First-principles data

Nb4BaO6 [#123] (double counting: fixed, bands: pbesol, kelvin: 600) was studied in PBEsol+DMFT at 600 K with no U on the anions and a fixed double counting, where its magnetic ions' share of the states at the poorer edge of the gap by DMFT, taken as 0 if there is no gap or a wide band sets it equals 0.00 %.

Within PBEsol+DMFT at 600 K with a fixed double counting, Ni8LaSrB2 [#191] is found to have a magnetic ions' share of the states at the poorer edge of the gap by DMFT, taken as 0 if there is no gap or a wide band sets it of 0.00 %.

Within r²SCAN+DMFT at 600 K, MoTaN [#129] is found to have a magnetic ions' share of the states at the poorer edge of the gap by DMFT, taken as 0 if there is no gap or a wide band sets it of 0.00 %.

Mo2LaO6 [#4] was studied in r²SCAN+DMFT at 600 K, where its magnetic ions' share of the states at the poorer edge of the gap by DMFT, taken as 0 if there is no gap or a wide band sets it equals 40 %.

Within PBEsol+DMFT at 600 K, Ga3Cr4V2N3 [#63] (double counting: following, bands: pbesol, kelvin: 600) is found to have a magnetic ions' share of the states at the poorer edge of the gap by DMFT, taken as 0 if there is no gap or a wide band sets it of 0.00 %.

CuPd2V [#47] (double counting: fixed, bands: pbesol, kelvin: 600) was studied in PBEsol+DMFT at 600 K with a fixed double counting, where its magnetic ions' share of the states at the poorer edge of the gap by DMFT, taken as 0 if there is no gap or a wide band sets it equals 0.00 %.

Pd3NiSi4 [#11] was studied in PBEsol+DMFT at 600 K with a fixed double counting, where its magnetic ions' share of the states at the poorer edge of the gap by DMFT, taken as 0 if there is no gap or a wide band sets it equals 0.00 %.

Within PBEsol+DMFT at 600 K with a fixed double counting, ZnFe4Si3 [#229] (double counting: fixed, bands: pbesol, kelvin: 600) is found to have a magnetic ions' share of the states at the poorer edge of the gap by DMFT, taken as 0 if there is no gap or a wide band sets it of 0.00 %.

GaFe2ThC [#63] (double counting: fixed, bands: r2scan, kelvin: 600) was studied in r²SCAN+DMFT at 600 K with a fixed double counting, where its magnetic ions' share of the states at the poorer edge of the gap by DMFT, taken as 0 if there is no gap or a wide band sets it equals 0.00 %.

Within r²SCAN+DMFT at 600 K, MnCuO2 [#12] is found to have a magnetic ions' share of the states at the poorer edge of the gap by DMFT, taken as 0 if there is no gap or a wide band sets it of 42 %.

Within r²SCAN+DMFT at 600 K with a fixed double counting, V2Sc2C3 [#12] is found to have a magnetic ions' share of the states at the poorer edge of the gap by DMFT, taken as 0 if there is no gap or a wide band sets it of 0.00 %.

FeScSi [#62] (double counting: fixed, kelvin: 600) was studied in r²SCAN+DMFT at 600 K with a fixed double counting, where its magnetic ions' share of the states at the poorer edge of the gap by DMFT, taken as 0 if there is no gap or a wide band sets it equals 0.00 %.

Within PBEsol+DMFT at 600 K with U = 4.5 eV and a fixed double counting, Nb6Mo5Rh [Immm] (u: 4.5, double counting: fixed, kelvin: 600) is found to have a magnetic ions' share of the states at the poorer edge of the gap by DMFT, taken as 0 if there is no gap or a wide band sets it of 0.00 %.

hexagonal Laves phase Fe2Nb was studied in PBEsol+DMFT at 600 K with a fixed double counting, where its magnetic ions' share of the states at the poorer edge of the gap by DMFT, taken as 0 if there is no gap or a wide band sets it equals 0.00 %.

Ti4CN3 [#221] was studied in PBEsol+DMFT at 600 K, where its magnetic ions' share of the states at the poorer edge of the gap by DMFT, taken as 0 if there is no gap or a wide band sets it equals 0.00 %.

D019 PtCo3 (double counting: fixed, bands: r2scan, kelvin: 600) was studied in r²SCAN+DMFT at 600 K with a fixed double counting, where its magnetic ions' share of the states at the poorer edge of the gap by DMFT, taken as 0 if there is no gap or a wide band sets it equals 0.00 %.